| Crystal | Space group | Theory | Result |
|---|---|---|---|
| AgIn₂LiSe₄ | Ama2 | SevenNet-0 (machine-learned potential) | unit-cell volume 902.6 Å³; number of atoms in the cell 32; volume per atom 28.21 Å³ |
| In₂NbO₅ | Pnma | r2SCAN | unit-cell volume 409.9 Å³; number of formula units Z 4; volume per atom 12.81 Å³ |
| Be₈CoCu₃ | R3m | r2SCAN | unit-cell volume (hexagonal axes, Z = 3) 313.2 Å³ |
| Pb₄S₃SnTe₂ | I4mm | SevenNet-l3i5 (machine-learned potential) | unit-cell volume 605.4 Å³; number of atoms in the cell 20 |
| Pb₂SeTe₃Zn₂ | R3m | PET-OMAD-S (machine-learned potential) | unit-cell volume (hexagonal axes) 812.8 Å³; number of formula units Z 3 |
| YRhAl5 | P4/mmm | r2SCAN | unit-cell volume (7 atoms) 125.5 Å³; volume per atom 17.93 Å³ |
| Mn2VAl | Fm-3m | r2SCAN | unit-cell volume (Z = 4) 221.9 Å³; volume per atom 13.87 Å³ |
| CuLi₆N₃ | P2/c | r2SCAN | unit-cell volume 247.8 Å³; number of atoms in the cell 20 |